Al2NiS4 (C2/m, monoclinic) by AM05 -> cell volume V 223.0 Å³, number of atoms in the cell 14, volume per atom 15.93 Å³